Computed values

compound  symmetry  theory  result
C10H8F2O2  #2  r2SCAN+rVV10  elastic modulus c45 0.1 GPa; elastic modulus c46 -3.1 GPa; elastic modulus c56 2.0 GPa
LaMgAgAl  #216  r2SCAN  elastic modulus c11 82.0 GPa; elastic modulus c12 45.9 GPa; elastic modulus c44 30.1 GPa
Sr5Ca3  P4/mmm  r2SCAN  elastic modulus c11 22.2 GPa; elastic modulus c12 5.6 GPa; elastic modulus c13 12.3 GPa; elastic modulus c33 17.2 GPa; elastic modulus c44 10.7 GPa; elastic modulus c66 3.3 GPa
AgCr(SO4)2  #12  r2SCAN+U  elastic modulus c44 27.6 GPa; elastic modulus c55 17.9 GPa; elastic modulus c66 39.1 GPa; elastic modulus c15 -16.1 GPa; elastic modulus c25 -18.4 GPa; elastic modulus c35 -19.2 GPa
ScZr5Al6  Immm  r2SCAN  elastic modulus c11 167 GPa; elastic modulus c12 78.5 GPa; elastic modulus c13 70.4 GPa; elastic modulus c22 145 GPa; elastic modulus c23 79.7 GPa; elastic modulus c33 167 GPa
Mg3Zr3N  #227  r2SCAN  elastic modulus c11 182 GPa; elastic modulus c12 53.4 GPa; elastic modulus c44 49.8 GPa
La2Co2Sn  #15  r2SCAN  elastic modulus c44 32.6 GPa; elastic modulus c55 32.7 GPa; elastic modulus c66 30.1 GPa; elastic modulus c15 -4.8 GPa; elastic modulus c25 -1.3 GPa; elastic modulus c35 0.8 GPa
NbPd6Pt2  #12  r2SCAN  elastic modulus c11 273 GPa; elastic modulus c12 178 GPa; elastic modulus c13 171 GPa; elastic modulus c22 278 GPa; elastic modulus c23 188 GPa; elastic modulus c33 279 GPa
Hf2Fe2Si2C  #12  r2SCAN  elastic modulus c11 329 GPa; elastic modulus c12 84.4 GPa; elastic modulus c22 330 GPa; elastic modulus c23 141 GPa; elastic modulus c33 304 GPa
Y2Ir3Ge5  #72  r2SCAN  elastic modulus c44 73.0 GPa; elastic modulus c55 37.5 GPa; elastic modulus c66 71.7 GPa
ReCl6  R-3  r2SCAN+rVV10  elastic modulus c11 32.9 GPa; elastic modulus c12 12.6 GPa; elastic modulus c13 7.9 GPa; elastic modulus c33 40.0 GPa; elastic modulus c44 9.1 GPa; elastic modulus c14 0.9 GPa
Cu8Zn2Ga  #12  r2SCAN  elastic modulus c44 84.1 GPa; elastic modulus c55 24.5 GPa; elastic modulus c66 84.9 GPa; elastic modulus c15 -24.3 GPa; elastic modulus c25 1.5 GPa; elastic modulus c35 22.9 GPa
Ca2NbWO6  #14  r2SCAN+U  elastic modulus c46 7.7 GPa
NiCoGaO4  P4122  r2SCAN+U  elastic modulus c11 351 GPa; elastic modulus c12 124 GPa; elastic modulus c13 161 GPa; elastic modulus c33 293 GPa; elastic modulus c44 111 GPa; elastic modulus c66 75.5 GPa
Ba3HfTa4O15  Pc  r2SCAN  elastic modulus c46 -1.0 GPa
Sc5In2Te2  Cmce  r2SCAN  elastic modulus c44 36.2 GPa; elastic modulus c55 39.4 GPa; elastic modulus c66 29.3 GPa
GaBr3  #14  r2SCAN+rVV10  elastic modulus c46 -0.4 GPa
Mn2Ir  #62  r2SCAN  elastic modulus c44 135 GPa; elastic modulus c55 61.7 GPa; elastic modulus c66 129 GPa
BaHgS2  #26  r2SCAN+rVV10  elastic modulus c44 26.5 GPa; elastic modulus c55 16.1 GPa; elastic modulus c66 19.0 GPa
MgPd4Pt2  #12  r2SCAN  elastic modulus c44 83.4 GPa; elastic modulus c55 51.2 GPa; elastic modulus c66 97.3 GPa; elastic modulus c15 -21.1 GPa; elastic modulus c25 5.1 GPa; elastic modulus c35 21.6 GPa
CaPd3Ti4O12  #204  r2SCAN  elastic modulus c11 405 GPa; elastic modulus c12 146 GPa; elastic modulus c44 94.2 GPa
Ca2GaSbSe5  #36  r2SCAN+rVV10  elastic modulus c11 102 GPa; elastic modulus c12 27.6 GPa; elastic modulus c13 33.9 GPa; elastic modulus c22 70.8 GPa; elastic modulus c23 39.3 GPa; elastic modulus c33 70.7 GPa
Sc4Co2PdZn  #166  r2SCAN  elastic modulus c11 168 GPa; elastic modulus c12 64.9 GPa; elastic modulus c13 59.7 GPa; elastic modulus c33 174 GPa; elastic modulus c44 52.0 GPa; elastic modulus c14 -3.0 GPa
La4Bi2TeSe  P2/m  r2SCAN+rVV10  elastic modulus c44 51.1 GPa; elastic modulus c55 50.4 GPa; elastic modulus c66 34.7 GPa; elastic modulus c15 -23.7 GPa; elastic modulus c25 22.4 GPa; elastic modulus c35 0.0 GPa
Zr3MnRh2  #123  r2SCAN  elastic modulus c11 177 GPa; elastic modulus c12 119 GPa; elastic modulus c13 103 GPa; elastic modulus c33 181 GPa; elastic modulus c44 47.2 GPa; elastic modulus c66 46.9 GPa
MgNb4VO12  #1  r2SCAN+U  elastic modulus c45 -1.2 GPa; elastic modulus c46 -1.4 GPa; elastic modulus c56 -5.2 GPa
Sr3Cu2Ga4  #12  r2SCAN  elastic modulus c46 -8.5 GPa
ZnFeSnF6  #5  r2SCAN+U  elastic modulus c46 8.8 GPa
Ti3NbGa2  P-3m1  r2SCAN  elastic modulus c11 255 GPa; elastic modulus c12 99.1 GPa; elastic modulus c13 75.6 GPa; elastic modulus c33 232 GPa; elastic modulus c44 70.1 GPa; elastic modulus c14 1.1 GPa
Cs(C2HO4)(C2H2O4)·2H2O  #2  r2SCAN+rVV10  elastic modulus c24 -6.2 GPa; elastic modulus c25 0.6 GPa; elastic modulus c26 4.1 GPa; elastic modulus c34 -14.7 GPa; elastic modulus c35 3.2 GPa; elastic modulus c36 2.4 GPa
La2Cu6P5  #139  r2SCAN  elastic modulus c11 207 GPa; elastic modulus c12 46.5 GPa; elastic modulus c13 83.5 GPa; elastic modulus c33 124 GPa; elastic modulus c44 36.4 GPa; elastic modulus c66 45.8 GPa
SrAu4Bi  #216  r2SCAN  elastic modulus c11 123 GPa; elastic modulus c12 78.7 GPa; elastic modulus c44 27.1 GPa